Calculated properties

crystal  symmetry  case  functional  remark  result
cubic BaFeO3  Pm-3m  -  r²SCAN+SOC  -  near-Fermi-level density of states (DOS, window half-width ≈ 0.2 eV) 0.138 states/eV per atom; largest local spin magnetic moment μ$_{spin}$ 3.453 μB; largest single-atom μ$_{orb}$ (magnitude) 0.015 μB
TaSi2C3  P3m1  (11-20) surface, 7.0 Å film  r²SCAN  -  near-Fermi-level density of states (DOS, window half-width ≈ 0.2 eV) 0.333 states/eV per atom
MgFe$_2$B$_2$  I4/mmm  -  HSE06  not the ground state  near-Fermi-level density of states (DOS, window half-width ≈ 0.2 eV) 0.426 states/eV per atom; spin polarization near E$_F$ -43.57 %; largest local spin magnetic moment μ$_{spin}$ 2.757 μB
Co$_2$Pt$_2$PdNi  P4mm  biaxial ε$_∥$ = +1.5%, (001) plane  PBEsol+SOC  -  near-Fermi-level density of states (DOS, window half-width ≈ 0.2 eV) 1.204 states/eV per atom; largest local spin magnetic moment μ$_{spin}$ 1.897 μB; largest single-atom μ$_{orb}$ (magnitude) 0.096 μB
MnP-type PtGe  -  (110) surface plane, 9.4-Å-thick slab  WC  -  near-Fermi-level density of states (DOS, window half-width ≈ 0.2 eV) 0.428 states/eV per atom
Rh$_3$Ni$_2$  C2/m  -  HISS  -  near-Fermi-level density of states (DOS, window half-width ≈ 0.2 eV) 0.713 states/eV per atom
Ti$_3$SbO$_2$  P$\bar{3}$m1  at 12 GPa  HISS  -  near-Fermi-level density of states (DOS, window half-width ≈ 0.2 eV) 0.461 states/eV per atom
ZrAuCd$_4$  P6/mmm  at the lattice parameters of ZrAuZn$_4$  LDA  -  near-Fermi-level density of states (DOS, window half-width ≈ 0.2 eV) 0.394 states/eV per atom